DFT results

With r2SCAN+U, we obtain for monoclinic Ga1 O6 V2 in Cm an electrons per atom (filled shells, O 2p) of 4.8 and a band centre from the valence band top (filled shells, O 2p) of -4.43 eV. Calculations on orthorhombic C4 Pd1 Ti6 in Cmcm with r²SCAN yield an electrons per atom (filled shells, Ti 3d) of 2.8, a band centre from the Fermi level (filled shells, Ti 3d) of -2.54 eV, an electrons per atom (filled shells, Pd 4d) of 9.1, a band centre from the Fermi level (filled shells, Pd 4d) of -4.11 eV, an electrons per atom (filled shells, C 2p) of 3.4 and a band centre from the Fermi level (filled shells, C 2p) of -3.17 eV. Calculations on La2PdGe3 in Fmmm with r²SCAN yield an electrons per atom (filled shells, Ge 4s) of 1.3, a band centre from the Fermi level (filled shells, Ge 4s) of -8.93 eV, an electrons per atom (filled shells, Ge 4p) of 2.8 and a band centre from the Fermi level (filled shells, Ge 4p) of -2.91 eV. Calculations on monoclinic Cd1 Hg1 O8 Re2 in C2/m with r2SCAN+rVV10 yield an electrons per atom (filled shells, Hg 5d) of 10, a band centre from the valence band top (filled shells, Hg 5d) of -3.80 eV, an electrons per atom (filled shells, Cd 4d) of 9.9, a band centre from the valence band top (filled shells, Cd 4d) of -6.80 eV, an electrons per atom (filled shells, Re 5d) of 3.9 and a band centre from the valence band top (filled shells, Re 5d) of -5.42 eV. With r2SCAN+rVV10, we obtain for tetragonal Au1 Ba2 F2 Te2 in P-4m2 an electrons per atom (filled shells, Ba 5p) of 6.0, a band centre from the Fermi level (filled shells, Ba 5p) of -12.72 eV, an electrons per atom (filled shells, Au 5d) of 9.7, a band centre from the Fermi level (filled shells, Au 5d) of -4.32 eV, an electrons per atom (filled shells, Te 5s) of 1.9 and a band centre from the Fermi level (filled shells, Te 5s) of -10.76 eV. Calculations on V3Cr3As2 in R32 with r²SCAN yield an electrons per atom (filled shells, As 4p) of 3.7 and a band centre from the Fermi level (filled shells, As 4p) of -5.56 eV. With r²SCAN, we obtain for Zr4GaGe3 in Pm an electrons per atom (filled shells, Ge 4s) of 1.3, a band centre from the Fermi level (filled shells, Ge 4s) of -9.26 eV, an electrons per atom (filled shells, Ge 4p) of 2.9 and a band centre from the Fermi level (filled shells, Ge 4p) of -3.33 eV. With r²SCAN, we obtain for orthorhombic Ta5 Ti1 W6 in Immm an electrons per atom (filled shells, Ti 3d) of 2.8, a band centre from the Fermi level (filled shells, Ti 3d) of -1.42 eV, an electrons per atom (filled shells, Ta 5d) of 4.0, a band centre from the Fermi level (filled shells, Ta 5d) of -2.13 eV, an electrons per atom (filled shells, W 5d) of 5.0 and a band centre from the Fermi level (filled shells, W 5d) of -1.98 eV. Calculations on YSc2Mg in P4mm with r²SCAN yield an electrons per atom (filled shells, Y 4d) of 2.3, a band centre from the Fermi level (filled shells, Y 4d) of -1.04 eV, an electrons per atom (filled shells, Sc 3d) of 1.9 and a band centre from the Fermi level (filled shells, Sc 3d) of -0.88 eV. With r²SCAN, we obtain for rhombohedral Gd1 K1 O2 in R-3m an electrons per atom (filled shells, O 2p) of 5.0 and a band centre from the valence band top (filled shells, O 2p) of -1.26 eV. Calculations on La5Rh2 in C2/c with r²SCAN yield an electrons per atom (filled shells, La 5d) of 2.2, a band centre from the Fermi level (filled shells, La 5d) of -1.55 eV, an electrons per atom (filled shells, La 4f) of 0.1, a band centre from the Fermi level (filled shells, La 4f) of -1.70 eV, an electrons per atom (filled shells, Rh 4d) of 8.3 and a band centre from the Fermi level (filled shells, Rh 4d) of -2.66 eV. Calculations on monoclinic C6H5Cl2N in P2_1/c with r2SCAN+rVV10 yield an electrons per atom (filled shells, Cl 3p) of 5.1 and a band centre from the valence band top (filled shells, Cl 3p) of -3.59 eV. With r²SCAN, we obtain for tetragonal Ga1 In4 Mg3 in I4/mmm an electrons per atom (filled shells, In 5s) of 1.4, a band centre from the Fermi level (filled shells, In 5s) of -5.26 eV, an electrons per atom (filled shells, In 5p) of 2.4, a band centre from the Fermi level (filled shells, In 5p) of -3.27 eV, an electrons per atom (filled shells, Ga 4s) of 1.5 and a band centre from the Fermi level (filled shells, Ga 4s) of -5.09 eV. With r²SCAN, we obtain for monoclinic Ag1 Cu1 Se2 Sr1 in C2/m an electrons per atom (filled shells, Ag 4d) of 9.8, a band centre from the valence band top (filled shells, Ag 4d) of -4.16 eV, an electrons per atom (filled shells, Cu 3d) of 9.8, a band centre from the valence band top (filled shells, Cu 3d) of -2.23 eV, an electrons per atom (filled shells, Se 4p) of 5.1 and a band centre from the valence band top (filled shells, Se 4p) of -3.24 eV. Calculations on CaLaCoFeO6 in Pc with r2SCAN+U yield an electrons per atom (filled shells, La 5d) of 1.2, a band centre from the valence band top (filled shells, La 5d) of -3.26 eV, an electrons per atom (filled shells, La 4f) of 0.2, a band centre from the valence band top (filled shells, La 4f) of -2.26 eV, an electrons per atom (filled shells, Co 3d) of 6.9 and a band centre from the valence band top (filled shells, Co 3d) of -3.96 eV. Calculations on orthorhombic Ni1 Rh1 Sn2 in Pmc2_1 with r²SCAN yield an electrons per atom (filled shells, Ni 3d) of 8.9, a band centre from the Fermi level (filled shells, Ni 3d) of -1.92 eV, an electrons per atom (filled shells, Rh 4d) of 8.5, a band centre from the Fermi level (filled shells, Rh 4d) of -2.51 eV, an electrons per atom (filled shells, Sn 5s) of 1.4 and a band centre from the Fermi level (filled shells, Sn 5s) of -7.61 eV. With r2SCAN+U, we obtain for rhombohedral Cd2 Mn1 O6 Pu1 in R-3 an electrons per atom (filled shells, Pu 5f) of 4.8, a band centre from the valence band top (filled shells, Pu 5f) of -1.54 eV, an electrons per atom (filled shells, O 2p) of 4.9 and a band centre from the valence band top (filled shells, O 2p) of -3.00 eV. Calculations on triclinic Nb3 Se5 in P1 with r²SCAN yield an electrons per atom (filled shells, Nb 4d) of 4.2, a band centre from the Fermi level (filled shells, Nb 4d) of -3.25 eV, an electrons per atom (filled shells, Se 4p) of 4.3 and a band centre from the Fermi level (filled shells, Se 4p) of -4.03 eV. Calculations on monoclinic Au3 Cs3 Ga1 in C2/m with r²SCAN yield an electrons per atom (filled shells, Cs 5p) of 6.0, a band centre from the Fermi level (filled shells, Cs 5p) of -10.37 eV, an electrons per atom (filled shells, Au 5d) of 9.8, a band centre from the Fermi level (filled shells, Au 5d) of -4.22 eV, an electrons per atom (filled shells, Ga 4s) of 1.6 and a band centre from the Fermi level (filled shells, Ga 4s) of -6.03 eV. Calculations on VNi9Sn2 in P4/mmm with r²SCAN yield an electrons per atom (filled shells, V 3d) of 3.9, a band centre from the Fermi level (filled shells, V 3d) of -3.03 eV, an electrons per atom (filled shells, Ni 3d) of 8.9, a band centre from the Fermi level (filled shells, Ni 3d) of -2.21 eV, an electrons per atom (filled shells, Sn 5s) of 1.4 and a band centre from the Fermi level (filled shells, Sn 5s) of -8.89 eV. Calculations on Zn2GaV3O11 in P-1 with r²SCAN yield an electrons per atom (filled shells, V 3d) of 2.9, a band centre from the valence band top (filled shells, V 3d) of -3.30 eV, an electrons per atom (filled shells, O 2p) of 4.9 and a band centre from the valence band top (filled shells, O 2p) of -2.48 eV. Calculations on orthorhombic Ac2 Ca1 H8 in Immm with r²SCAN yield an electrons per atom (filled shells, Ac 6d) of 2.0, a band centre from the valence band top (filled shells, Ac 6d) of -2.60 eV, an electrons per atom (filled shells, Ac 5f) of 0.5, a band centre from the valence band top (filled shells, Ac 5f) of -1.76 eV, an electrons per atom (filled shells, H 1s) of 1.2 and a band centre from the valence band top (filled shells, H 1s) of -2.33 eV. Calculations on La4ON3 in Pm-3m with r²SCAN yield an electrons per atom (filled shells, La 5d) of 1.4, a band centre from the Fermi level (filled shells, La 5d) of -2.66 eV, an electrons per atom (filled shells, La 4f) of 0.2, a band centre from the Fermi level (filled shells, La 4f) of -2.42 eV, an electrons per atom (filled shells, O 2p) of 4.8 and a band centre from the Fermi level (filled shells, O 2p) of -4.78 eV. With r2SCAN+rVV10, we obtain for orthorhombic Bi1 Br2 F1 in Immm an electrons per atom (filled shells, Bi 6s) of 1.9, a band centre from the valence band top (filled shells, Bi 6s) of -8.89 eV, an electrons per atom (filled shells, Bi 6p) of 1.4, a band centre from the valence band top (filled shells, Bi 6p) of -3.30 eV, an electrons per atom (filled shells, Br 4p) of 5.3 and a band centre from the valence band top (filled shells, Br 4p) of -1.45 eV. Calculations on Mn2VCl6 in C2/m with r2SCAN+U+rVV10 yield an electrons per atom (filled shells, Mn 3d) of 5.2, a band centre from the valence band top (filled shells, Mn 3d) of -3.98 eV, an electrons per atom (filled shells, V 3d) of 3.6, a band centre from the valence band top (filled shells, V 3d) of -0.97 eV, an electrons per atom (filled shells, Cl 3p) of 5.6 and a band centre from the valence band top (filled shells, Cl 3p) of -3.88 eV. Calculations on tetragonal Al1 Pd1 Zn2 in P4/mmm with r²SCAN yield an electrons per atom (filled shells, Pd 4d) of 9.5, a band centre from the Fermi level (filled shells, Pd 4d) of -4.07 eV, an electrons per atom (filled shells, Zn 3d) of 10, a band centre from the Fermi level (filled shells, Zn 3d) of -8.08 eV, an electrons per atom (filled shells, Al 3p) of 3.0 and a band centre from the Fermi level (filled shells, Al 3p) of -4.12 eV. Calculations on orthorhombic Ba2 In1 La1 O5 in Cmc2_1 with r²SCAN yield an electrons per atom (filled shells, In 5s) of 0.6, a band centre from the valence band top (filled shells, In 5s) of -4.40 eV, an electrons per atom (filled shells, In 5p) of 0.8, a band centre from the valence band top (filled shells, In 5p) of -2.44 eV, an electrons per atom (filled shells, O 2p) of 5.1 and a band centre from the valence band top (filled shells, O 2p) of -1.17 eV. Calculations on triclinic C22H24CuN4O4 in P-1 with r2SCAN+rVV10 yield an electrons per atom (filled shells, N 2p) of 3.7, a band centre from the valence band top (filled shells, N 2p) of -6.04 eV, an electrons per atom (filled shells, H 1s) of 0.7, a band centre from the valence band top (filled shells, H 1s) of -5.91 eV, an electrons per atom (filled shells, Cu 3d) of 9.3 and a band centre from the valence band top (filled shells, Cu 3d) of -2.20 eV. Calculations on rhombohedral Pd3 Sb8 Zn1 in R-3 with r²SCAN yield an electrons per atom (filled shells, Sb 5p) of 3.3 and a band centre from the Fermi level (filled shells, Sb 5p) of -3.03 eV. With r²SCAN, we obtain for orthorhombic Cu1 La3 O2 Se3 in Pnma an electrons per atom (filled shells, La 5d) of 1.3, a band centre from the valence band top (filled shells, La 5d) of -3.51 eV, an electrons per atom (filled shells, La 4f) of 0.2, a band centre from the valence band top (filled shells, La 4f) of -2.69 eV, an electrons per atom (filled shells, Cu 3d) of 9.7 and a band centre from the valence band top (filled shells, Cu 3d) of -2.02 eV. Calculations on orthorhombic C6H5CuOS in P2_12_12_1 with r2SCAN+rVV10 yield an electrons per atom (filled shells, Cu 3d) of 9.8, a band centre from the valence band top (filled shells, Cu 3d) of -2.34 eV, an electrons per atom (filled shells, H 1s) of 0.6, a band centre from the valence band top (filled shells, H 1s) of -7.54 eV, an electrons per atom (filled shells, C 2p) of 2.6 and a band centre from the valence band top (filled shells, C 2p) of -6.10 eV. Calculations on tetragonal Ce1 Cu1 Sb2 in P4/nmm with r²SCAN yield an electrons per atom (filled shells, Sb 5s) of 1.6, a band centre from the Fermi level (filled shells, Sb 5s) of -9.44 eV, an electrons per atom (filled shells, Sb 5p) of 3.6 and a band centre from the Fermi level (filled shells, Sb 5p) of -2.85 eV.